Simulation summary

Calculations on tetragonal manganese titanium oxide MnTiO4 (P-421m, No. 113) with r2SCAN+U yield a total magnetic moment of 0.00 μB per formula unit. Calculations on SmAsS (Pnma) with r2SCAN+rVV10 (remark: 4f moments left out) yield a total magnetic moment of 0.00 μB per formula unit. With PBE0, we obtain for rutile-type iron(II) fluoride a total magnetic moment of 0.00 μB per formula unit. With r2SCAN, we obtain for CsBa2Bi2O7 (I4/mmm) a total magnetic moment of 0.00 μB per formula unit. With HSEsol, we obtain for monoclinic potassium scandium indium sulfide KSc2InS4 (P2/m, No. 10) a total magnetic moment of 0.00 μB per formula unit. With r2SCANh, we obtain for Ba3CdTa2O9 (P-3m1) a total magnetic moment of 0.00 μB per formula unit. With r2SCAN, we obtain for hexagonal sodium magnesium silicide Na2MgSi (P63/mmc, No. 194) a total magnetic moment of 0.00 μB per formula unit. With r2SCAN, we obtain for trigonal lithium uranium zirconium nitride Li14UZr6N14 (P-3, No. 147) (remark: the magnetic order is undecided) a total magnetic moment of 0.00 μB per formula unit. With r2SCAN, we obtain for ZrW4Zn (P4/nmm) a total magnetic moment of 0.00 μB per formula unit. With r2SCAN, we obtain for orthorhombic potassium cuprate(III) (KCuO2) (Cmcm, No. 63) a total magnetic moment of 0.00 μB per formula unit. Calculations on tetragonal potassium cobalt oxide KCoO2 (I-42d, No. 122) with HSE06 yield a total magnetic moment of 0.00 μB per formula unit. Calculations on rhombohedral Al5GeP4 (R3m, No. 160) with PBEsol yield a total magnetic moment of 0.00 μB per formula unit. With r2SCAN+rVV10, we obtain for orthorhombic sodium magnesium chloride Na2MgCl4 (Imma, No. 74) a total magnetic moment of 0.00 μB per formula unit. Calculations on 3R-tantalum carbosulfide with vdW-DF-cx yield a total magnetic moment of 0.00 μB per formula unit. With r2SCAN, we obtain for monoclinic cerium cobalt silicide Ce2CoSi2 (C2/m, No. 12) (remark: the magnetic order is undecided) a total magnetic moment of 0.88 μB per formula unit. With optPBE-vdW, we obtain for tetragonal calcium cobalt nickel germanide CaCoNiGe2 (I-4m2, No. 119) (remark: other calculations of this phase find no net moment) a total magnetic moment of 0.84 μB per formula unit. With r2SCANh, we obtain for CuHg8Zn7O16 (C2/m) (remark: the magnetic order is undecided) a total magnetic moment of 0.00 μB per formula unit. Calculations on tetragonal Sr-Hg compound Sr3Hg2 (P4/mbm, No. 127) with r2SCAN yield a total magnetic moment of 0.00 μB per formula unit. Calculations on Pt2Ga2Al (P3m1) with r2SCAN+rVV10 yield a total magnetic moment of 0.00 μB per formula unit. Calculations on tetragonal Tl2MnBr4Cl2 (I4/mmm, No. 139) with r2SCAN+U+rVV10 yield a total magnetic moment of 0.00 μB per formula unit. With r2SCAN+U, we obtain for tetragonal strontium titanium vanadium oxide Sr3TiVO7 (I4mm, No. 107) a total magnetic moment of 0.00 μB per formula unit. With r2SCAN, we obtain for tetragonal Mn-Pt-Be compound MnPtBe (I4mm, No. 107) (remark: the magnetic order is undecided) a total magnetic moment of 4.09 μB per formula unit. With r2SCAN, we obtain for orthorhombic Fe-Pd-Mn-Ni compound FePd2Mn3Ni9 (Imm2, No. 44) (remark: another spin order may be lower) a total magnetic moment of 21.11 μB per formula unit. With r2SCAN+rVV10, we obtain for Ag9GaTeS5 (P213) a total magnetic moment of 0.00 μB per formula unit.